Calculated properties

| formula | symmetry | system | functional | Seebeck coefficient without doping at 300 K, with scattering in proportion to the density of states [μV/K] |
|---|---|---|---|---|
| CaAuSb | F-43m | temperature: 300 | scattering in proportion to the density of states in r²SCAN with spin-orbit coupling | 60 |